Computed values

| compound | space group | functional | result |
|---|---|---|---|
| HfPdF₆ | Fm-3m, cubic | r2SCAN | electron density of states mass 41 m_e; effective density of conduction states at 300 K 6.6e+21 per cm³; distance to the next conduction band of its spin 0.00 eV; hole mass 25 m_e; hole density of states mass 44 m_e; effective density of valence states at 300 K 7.4e+21 per cm³ |
| Ba3RhO6 | C2/m | r2SCAN | electron density of states mass 2.1 m_e; effective density of conduction states at 300 K 7.4e+19 per cm³; distance to the next conduction band of its spin 0.23 eV; hole mass 2.8 m_e; hole density of states mass 2.5 m_e; effective density of valence states at 300 K 1e+20 per cm³ |
| C₁₇H₁₇N₃O₂ | Pc, monoclinic | r2SCAN+rVV10 | electron density of states mass 6.2 m_e; effective density of conduction states at 300 K 3.9e+20 per cm³; distance to the next conduction band 0.13 eV; hole mass 7.5 m_e; hole density of states mass 10 m_e; effective density of valence states at 300 K 8.3e+20 per cm³ |
| C₁₈H₈F₁₆I₂N₄ | P-1, triclinic | r2SCAN+rVV10 | electron density of states mass 6.0 m_e; effective density of conduction states at 300 K 3.7e+20 per cm³; distance to the next conduction band 1.86 eV; hole density of states mass 22 m_e; effective density of valence states at 300 K 2.6e+21 per cm³; distance to the next valence band 0.39 eV |
| MgAgKS₂ | P2/c, monoclinic | r2SCAN+rVV10 | electron density of states mass 0.72 m_e; effective density of conduction states at 300 K 1.5e+19 per cm³; distance to the next conduction band 0.25 eV; hole mass 0.73 m_e; hole density of states mass 1.1 m_e; effective density of valence states at 300 K 3.1e+19 per cm³ |
| C₁₈H₂₂N₄O₆ | P-1, triclinic | r2SCAN+rVV10 | electron density of states mass 3.6 m_e; effective density of conduction states at 300 K 1.7e+20 per cm³; distance to the next conduction band 0.09 eV; hole mass 35 m_e; hole density of states mass 15 m_e; effective density of valence states at 300 K 1.5e+21 per cm³ |
| C₁₆H₂₆Co₂O₄P₂ | P-1, triclinic | r2SCAN+rVV10 | electron density of states mass 4.7 m_e; effective density of conduction states at 300 K 2.6e+20 per cm³; distance to the next conduction band 0.08 eV; hole mass 32 m_e; hole density of states mass 13 m_e; effective density of valence states at 300 K 1.2e+21 per cm³ |
| marcasite-type OsAs₂ | - | r2SCAN | electron density of states mass 1.7 m_e; effective density of conduction states at 300 K 5.5e+19 per cm³; distance to the next conduction band 0.00 eV; hole mass 1.0 m_e; hole density of states mass 2.7 m_e; effective density of valence states at 300 K 1.1e+20 per cm³ |
| Rb₂GeBr₂Cl₄ | I4/mmm, tetragonal | r2SCAN+rVV10 | electron density of states mass 0.45 m_e; effective density of conduction states at 300 K 7.7e+18 per cm³; distance to the next conduction band 4.30 eV; hole mass 1.6 m_e; hole density of states mass 4.1 m_e; effective density of valence states at 300 K 2.1e+20 per cm³ |
| Co₂Ni₃Li₅O₁₀ | P-1, triclinic | r2SCAN+U | electron density of states mass 6.4 m_e; effective density of conduction states at 300 K 4.1e+20 per cm³; distance to the next conduction band of its spin 0.65 eV; hole mass 6.5 m_e; hole density of states mass 11 m_e; effective density of valence states at 300 K 9.5e+20 per cm³ |
| Co₃BO₇P | Cm, monoclinic | r2SCAN+U | electron density of states mass 34 m_e; effective density of conduction states at 300 K 4.9e+21 per cm³; distance to the next conduction band of its spin 0.00 eV; hole mass 14 m_e; hole density of states mass 12 m_e; effective density of valence states at 300 K 9.8e+20 per cm³ |
| Rb₂SBr₆ | Fm-3m, cubic | r2SCAN+rVV10 | electron density of states mass 0.87 m_e; effective density of conduction states at 300 K 2e+19 per cm³; distance to the next conduction band 1.28 eV; hole mass 1.4 m_e; hole density of states mass 5.6 m_e; effective density of valence states at 300 K 3.3e+20 per cm³ |
| NiK₄P₂S₈ | P-1, triclinic | r2SCAN+rVV10 | electron density of states mass 5.1 m_e; effective density of conduction states at 300 K 2.9e+20 per cm³; distance to the next conduction band 0.96 eV; hole mass 11 m_e; hole density of states mass 13 m_e; effective density of valence states at 300 K 1.1e+21 per cm³ |
| Ag2AsPSe4 | P1 | r2SCAN+rVV10 | electron density of states mass 1.1 m_e; effective density of conduction states at 300 K 2.8e+19 per cm³; distance to the next conduction band 0.27 eV; hole mass 1.1 m_e; hole density of states mass 2.6 m_e; effective density of valence states at 300 K 1.1e+20 per cm³ |
| Li3Sc(BO3)2 | P21/c | r2SCAN | electron density of states mass 2.7 m_e; effective density of conduction states at 300 K 1.1e+20 per cm³; distance to the next conduction band 0.14 eV; hole mass 3.8 m_e; hole density of states mass 4.6 m_e; effective density of valence states at 300 K 2.5e+20 per cm³ |
| CdCl2-type NiO₂ | - | r2SCAN+U+rVV10 | electron density of states mass 3.1 m_e; effective density of conduction states at 300 K 1.4e+20 per cm³; distance to the next conduction band 1.03 eV; hole mass 3.3 m_e; hole density of states mass 13 m_e; effective density of valence states at 300 K 1.1e+21 per cm³ |
| PuCeH₂Cl₄ | P-6m2, hexagonal | r2SCAN+rVV10 | electron density of states mass 16 m_e; effective density of conduction states at 300 K 1.6e+21 per cm³; distance to the next conduction band of its spin 0.09 eV; hole mass 42 m_e; hole density of states mass 16 m_e; effective density of valence states at 300 K 1.7e+21 per cm³ |
| NbMnBa₂O₆ | C2/c, monoclinic | r2SCAN+U | electron density of states mass 3.0 m_e; effective density of conduction states at 300 K 1.3e+20 per cm³; distance to the next conduction band of its spin 0.45 eV; hole mass 1.2 m_e; hole density of states mass 1.2 m_e; effective density of valence states at 300 K 3.4e+19 per cm³ |
| KRb₂CsSb₂O₅ | Cm, monoclinic | r2SCAN | electron density of states mass 1.7 m_e; effective density of conduction states at 300 K 5.6e+19 per cm³; distance to the next conduction band 0.14 eV; hole mass 3.9 m_e; hole density of states mass 4.1 m_e; effective density of valence states at 300 K 2.1e+20 per cm³ |
| UBa₂CsO₅ | Immm, orthorhombic | r2SCAN+U | electron density of states mass 2.4 m_e; effective density of conduction states at 300 K 9.5e+19 per cm³; distance to the next conduction band of its spin 0.31 eV; hole density of states mass 19 m_e; effective density of valence states at 300 K 2e+21 per cm³; distance to the next valence band of its spin 1.13 eV |
| TlBa3RhO6 | R-3c | r2SCAN | electron density of states mass 0.60 m_e; effective density of conduction states at 300 K 1.2e+19 per cm³; distance to the next conduction band 0.45 eV; hole mass 3.4 m_e; hole density of states mass 7.4 m_e; effective density of valence states at 300 K 5e+20 per cm³ |
| Na2Li2NiF6 | P-31m | r2SCAN+U | electron density of states mass 20 m_e; effective density of conduction states at 300 K 2.2e+21 per cm³; distance to the next conduction band of its spin 0.00 eV; distance to the conduction bottom of the other spin 0.81 eV; hole mass 49 m_e; hole density of states mass 29 m_e |
| Na5TbMo4O16 | I41/a | r2SCAN | electron density of states mass 4.2 m_e; effective density of conduction states at 300 K 2.2e+20 per cm³; distance to the next conduction band 0.02 eV; hole mass 12 m_e; hole density of states mass 13 m_e; effective density of valence states at 300 K 1.1e+21 per cm³ |
| V₂NbTlO₈ | Pnma, orthorhombic | r2SCAN | electron density of states mass 6.2 m_e; effective density of conduction states at 300 K 3.9e+20 per cm³; distance to the next conduction band 0.00 eV; hole mass 7.8 m_e; hole density of states mass 9.9 m_e; effective density of valence states at 300 K 7.9e+20 per cm³ |
| VLaO₄ | I4₁/a, tetragonal | r2SCAN | electron density of states mass 5.2 m_e; effective density of conduction states at 300 K 3e+20 per cm³; distance to the next conduction band 0.00 eV; hole mass 3.1 m_e; hole density of states mass 8.4 m_e; effective density of valence states at 300 K 6.1e+20 per cm³ |
| MnCs₂I₄ | P2₁/m, monoclinic | r2SCAN+U+rVV10 | electron density of states mass 8.0 m_e; effective density of conduction states at 300 K 5.7e+20 per cm³; distance to the next conduction band of its spin 0.00 eV; hole mass 1.5 m_e; hole density of states mass 3.0 m_e; effective density of valence states at 300 K 1.3e+20 per cm³ |
| C₇H₇N₃O₃ | Pmn2₁, orthorhombic | r2SCAN+rVV10 | electron density of states mass 12 m_e; effective density of conduction states at 300 K 1e+21 per cm³; distance to the next conduction band 0.00 eV; hole mass 47 m_e; hole density of states mass 27 m_e; effective density of valence states at 300 K 3.6e+21 per cm³ |
| PuAgBaO₅ | C2/c, monoclinic | r2SCAN | electron density of states mass 6.8 m_e; effective density of conduction states at 300 K 4.4e+20 per cm³; distance to the next conduction band of its spin 0.05 eV; hole mass 4.1 m_e; hole density of states mass 6.7 m_e; effective density of valence states at 300 K 4.3e+20 per cm³ |
| Ga₂MgBa₂P₄ | C2/m, monoclinic | r2SCAN | electron density of states mass 0.90 m_e; effective density of conduction states at 300 K 2.2e+19 per cm³; distance to the next conduction band 0.38 eV; hole mass 0.70 m_e; hole density of states mass 2.6 m_e; effective density of valence states at 300 K 1.1e+20 per cm³ |
| C₁₅H₁₅NO₃S | P-1, triclinic | r2SCAN+rVV10 | electron density of states mass 6.0 m_e; effective density of conduction states at 300 K 3.7e+20 per cm³; distance to the next conduction band 0.01 eV; hole mass 12 m_e; hole density of states mass 10 m_e; effective density of valence states at 300 K 8.1e+20 per cm³ |
| ordered Hg₀.₅Zn₀.₅Se | Pmn2₁, orthorhombic | r2SCAN+rVV10 | electron density of states mass 0.050 m_e; effective density of conduction states at 300 K 2.8e+17 per cm³; distance to the next conduction band 2.13 eV; hole mass 0.49 m_e; hole density of states mass 1.2 m_e; effective density of valence states at 300 K 3.3e+19 per cm³ |
| HfGaSbO₆ | P4₂nm, tetragonal | r2SCAN | electron density of states mass 0.37 m_e; effective density of conduction states at 300 K 5.6e+18 per cm³; distance to the next conduction band 0.47 eV; hole mass 1.8 m_e; hole density of states mass 1.8 m_e; effective density of valence states at 300 K 5.8e+19 per cm³ |